DFT (r2SCAN) run on tetragonal La6CoRuSn2 in I4/mmm finished: states at the Fermi level = 0.60 per eV per atom
DFT (r2SCAN) run on tetragonal Sr4Mg3Ag in P4/mmm finished: states at the Fermi level = 0.81 per eV per atom
DFT (r2SCAN) run on tetragonal Ca2Pd3GaGe4 in P-4m2 finished: states at the Fermi level = 0.41 per eV per atom
DFT (r2SCAN) run on tetragonal CaMn2Si2C in P4/mmm finished: states at the Fermi level = 0.44 per eV per atom
DFT (r2SCAN) run on Ba2IrAu3Sn4 in P-4m2 finished: states at the Fermi level = 0.54 per eV per atom
DFT (r2SCAN) run on hexagonal Mg3Rh2IrSn3 in P-62m finished: states at the Fermi level = 0.41 per eV per atom
DFT (r2SCAN) run on SrLaIn4 in Imm2 finished: states at the Fermi level = 0.55 per eV per atom
DFT (r2SCAN) run on orthorhombic Sc2InAl in Cmmm finished: states at the Fermi level = 0.54 per eV per atom
DFT (r2SCAN) run on Mg3Pt12Bi in P4/mmm finished: states at the Fermi level = 0.74 per eV per atom
DFT (r2SCAN) run on orthorhombic Sr2AlSi3 in Imm2 finished: states at the Fermi level = 0.36 per eV per atom
r2SCAN+rVV10 run on rhombohedral Y8Ge3BiTe4 in R-3m finished: states at the Fermi level = 0.17 per eV per atom
r2SCAN+rVV10 run on Ba2CuZrTe5 in Cmc21 finished: states at the Fermi level = 0.39 per eV per atom
DFT (r2SCAN) run on CaScHfPt2 in I-4m2 finished: states at the Fermi level = 0.75 per eV per atom
DFT (r2SCAN) run on Zr2NbGa2 in P4/mbm finished: states at the Fermi level = 0.73 per eV per atom
DFT (r2SCAN) run on hexagonal CeRhSn in P-62m finished: states at the Fermi level = 1.43 per eV per atom
r2SCAN+rVV10 run on Hg2TlBr in Cmcm finished: states at the Fermi level = 0.099 per eV per atom
DFT (r2SCAN) run on tetragonal Ti5B2P in I4/mcm finished: states at the Fermi level = 0.67 per eV per atom
DFT (r2SCAN) run on tetragonal CoNi6Pd in P4/mmm finished: states at the Fermi level = 0.95 per eV per atom
DFT (r2SCAN) run on cubic Sc3Ni6In2 in Im-3m finished: states at the Fermi level = 0.59 per eV per atom
DFT (r2SCAN) run on ZrCo4B4 in P42/n finished: states at the Fermi level = 0.22 per eV per atom
DFT (r2SCAN) run on spinel NiFe2S4 finished: states at the Fermi level = 0.39 per eV per atom
r2SCAN+rVV10 run on monoclinic La3SnTe2 in C2/c finished: states at the Fermi level = 0.37 per eV per atom
DFT (r2SCAN) run on tetragonal TaNiRhPt in I-4m2 finished: states at the Fermi level = 0.70 per eV per atom
DFT (r2SCAN) run on tetragonal BaMgInSn2 in I-4m2 finished: states at the Fermi level = 0.37 per eV per atom